First-principles data

## orthorhombic Rb₂KH₃ (space group Immm)
r²SCAN+rVV10 results
vibrational entropy at 50 K: 35.4 J/(mol K)
vibrational entropy at 100 K: 78.0 J/(mol K)
vibrational entropy at 200 K: 133.2 J/(mol K)
vibrational entropy at 298 K: 174.6 J/(mol K)
vibrational entropy at 600 K: 263.4 J/(mol K)
vibrational entropy at 1000 K: 336.0 J/(mol K)

## Ca2Ag3Zn4 (space group Fmmm)
DFT (r2SCAN) results
distance to the convex hull: 96 meV/atom
crystal binding energy relative to isolated atoms: 2.24 eV atom⁻¹
D(EF): 0.41 per eV per atom
band-structure Sommerfeld coefficient γ_band: 8.82 mJ/(mol K²)
density: 6.21 g/cm³

## monoclinic Ti₂SbSe₆ (space group C2/m)
r²SCAN+rVV10 results
distance to the convex hull: 35 meV/atom
crystal binding energy relative to isolated atoms: 4.12 eV atom⁻¹
D(EF): 0.24 per eV per atom
band-structure Sommerfeld coefficient γ_band: 5.13 mJ/(mol K²)
density: 5.26 g/cm³
formation energy with SOC: -0.912 eV atom⁻¹

## monoclinic Ti₃Rh₂Pd₂ (space group C2/m)
DFT (r2SCAN) results
distance to the convex hull: 54 meV/atom
crystal binding energy relative to isolated atoms: 5.42 eV atom⁻¹
D(EF): 0.79 per eV per atom
band-structure Sommerfeld coefficient γ_band: 13.02 mJ/(mol K²)
density: 8.90 g/cm³

## rhombohedral SrPt₄Ga₂Al (space group R3̄m)
DFT (r2SCAN) results
distance to the convex hull: 117 meV/atom
crystal binding energy relative to isolated atoms: 5.09 eV atom⁻¹
D(EF): 0.41 per eV per atom
band-structure Sommerfeld coefficient γ_band: 7.68 mJ/(mol K²)
density: 11.79 g/cm³
formation energy with SOC: -0.835 eV atom⁻¹

## monoclinic Sr₆PtAg₂ (space group P2₁/c)
DFT (r2SCAN) results
distance to the convex hull: 22 meV/atom
crystal binding energy relative to isolated atoms: 2.83 eV atom⁻¹
D(EF): 0.63 per eV per atom
band-structure Sommerfeld coefficient γ_band: 13.32 mJ/(mol K²)
density: 4.42 g/cm³
formation energy with SOC: -0.351 eV atom⁻¹

## tetragonal YSc₂Ni₂ (space group P4/mbm)
DFT (r2SCAN) results
distance to the convex hull: 109 meV/atom
crystal binding energy relative to isolated atoms: 4.56 eV atom⁻¹
D(EF): 0.92 per eV per atom
band-structure Sommerfeld coefficient γ_band: 10.85 mJ/(mol K²)
density: 5.14 g/cm³

## (010)-oriented orthorhombic TiPdSi surface (space group Pnma), 7.5 Å film
PBEsol+DMFT results
Sommerfeld coefficient: 5.376 mJ/(mol K²)

## gamma′-TaCo₃, -1.5% uniaxial strain along [111]
PBEsol+DMFT results
Sommerfeld coefficient: 11.252 mJ/(mol K²)

## hexagonal Dy₃CoGaSe₇ (space group P6₃)
DFT (r2SCAN) results
isochoric molar heat capacity at 50 K: 120 J/(mol K)
isochoric molar heat capacity at 100 K: 220 J/(mol K)
isochoric molar heat capacity at 200 K: 275 J/(mol K)
isochoric molar heat capacity at 298 K: 288 J/(mol K)
isochoric molar heat capacity at 600 K: 296 J/(mol K)
isochoric molar heat capacity at 1000 K: 299 J/(mol K)

## V2ZnC (space group P63/mmc)
r²SCAN+DMFT at 600 K with a fixed double counting results
smaller of the magnetic-ion shares of the valence and conduction band edge states in DMFT, taken as 0 when no gap exists or a wide band sets it: 0.00 %
electronic heat capacity coefficient by DMFT: 4.48 mJ/(mol K²)

## tetragonal Sr₂PtGa₄Ge₃ (space group P4̄m2)
DFT (r2SCAN) results
distance to the convex hull: 87 meV/atom
crystal binding energy relative to isolated atoms: 3.72 eV atom⁻¹
D(EF): 0.26 per eV per atom
band-structure Sommerfeld coefficient γ_band: 6.1 mJ/(mol K²)
density: 6.81 g/cm³
formation energy with SOC: -0.485 eV atom⁻¹